Calculated properties

HSE12+SOC predicts that Sc2Ge in P63/mmc has a cell volume (Z = 2) of 117.3 Å³.